Calculated properties

| compound | space group | functional | ε_1 at 633 nm | ε″(633 nm) |
|---|---|---|---|---|
| tetragonal Ba3YZn4 | P4/mmm, tetragonal | r2SCAN | -6.1 | 12 |
| MgNiAs | R-3m | r2SCAN | 4.4 | 10 |